DFT results

tetragonal KNbCl6 (I-4, #82) (temperature: 600, doping: 21) was studied in a relaxation time of 10 fs in r2SCAN with spin-orbit coupling, where its power factor S²σ at optimal electron doping at 600 K for a relaxation time of 10 fs equals 25.4 μW/(cm K²) and its maximum p-type power factor at 600 K (τ = 10 fs) equals 21.5 μW/(cm K²).
Within a relaxation time of 10 fs in r2SCAN with spin-orbit coupling, stannite-type Cu2ZnSnS4 (temperature: 600, doping: 20) is found to have a power factor S²σ at optimal electron doping at 600 K for a relaxation time of 10 fs of 4.4 μW/(cm K²) and a maximum p-type power factor at 600 K (τ = 10 fs) of 43.6 μW/(cm K²).
Within a relaxation time of 10 fs in r2SCAN with spin-orbit coupling, hexagonal SnS2 (P63/mmc, #194) (temperature: 600, doping: 20) is found to have a power factor S²σ at optimal electron doping at 600 K for a relaxation time of 10 fs of 33.2 μW/(cm K²) and a maximum p-type power factor at 600 K (τ = 10 fs) of 103.0 μW/(cm K²).
KCuTe (P63/mmc) (temperature: 600, doping: 20) was studied in a relaxation time of 10 fs in r2SCAN with spin-orbit coupling, where its power factor S²σ at optimal electron doping at 600 K for a relaxation time of 10 fs equals 41.5 μW/(cm K²) and its maximum p-type power factor at 600 K (τ = 10 fs) equals 20.3 μW/(cm K²).
cubic RbK2As (Fm-3m, #225) (temperature: 600, doping: 21) was studied in a relaxation time of 10 fs in r2SCAN with spin-orbit coupling, where its power factor S²σ at optimal electron doping at 600 K for a relaxation time of 10 fs equals 4.5 μW/(cm K²) and its maximum p-type power factor at 600 K (τ = 10 fs) equals 44.6 μW/(cm K²).